Computed values

C11H16BrClNOPt (P-1, No. 2) was studied in r2SCAN+rVV10, where its atomic volume equals 10.1 Å³/atom.
Ca2ScSbO6 (P21/m, No. 11) was studied in r²SCAN, where its energy spacing of the two uppermost valence bands equals 0.19 eV.
Within HSE06, Sn2WMoSe8 (P3m1) is found to have a calculated energy gap of 0.00 eV.
Within r2SCAN+rVV10 with HSE06 band edges, a substitutional Nd impurity at the Na site (NdNa) in KNaTe (Pnma, No. 62) (in the growth that favours it most) (remark: further charges may be stable) is found to have a midgap formation energy of 0.14 eV.